Computed values

According to PET-OMat-S (machine-learned potential), ZnRu4Mo3 in No. 166 has an E_form of 0.11 eV per atom.
According to r²SCAN+rVV10, SrSe (strontium selenide) in No. 194 has an E_form of -2.29 eV per atom. As measured, SrSe (Fm-3m) has a formation enthalpy of -385.8 kJ/mol, or -1.999 eV/atom (298 K).
According to HSE06, GaIn2P2As in No. 5 has an E_form of -0.38 eV per atom.
At the r²SCAN+rVV10 level, C11H8Br3O7Re in P-1 shows an E_form of -0.45 eV per atom.
At the HSE06 level, Cu5Ge in No. 155 shows an E_form of -0.03 eV per atom.
According to r2SCAN, BiPd8Te2 in No. 8 has an E_form of -0.27 eV per atom.
At the r2SCAN level, MgZnO2 in R-3m shows an E_form of -2.25 eV per atom.
According to r2SCAN, La2RhPt7P in Amm2 has an E_form of -0.98 eV per atom.
According to HSE06, SnInMg6 in No. 123 has an E_form of -0.12 eV per atom.
According to HSE06, SnFeLaSrO6 in No. 7 (remark: not the ground state) has an E_form of -2.48 eV per atom.
According to PBEsol, NbTi3CN3 in No. 25 has an E_form of -1.55 eV per atom.
At the optB88-vdW level, InLiSSe in No. 24 shows an E_form of -1.01 eV per atom.